According to PBEsol, tetragonal Ti2Mo2Ru (space group I4/mmm, #139) (+2.4% uniaxial deformation along [100]) has a volume of 15 Å³/atom.
At the HSE06 level, ZnSb2F8 (space group C2/m) shows a theoretical band gap of 5.8 eV.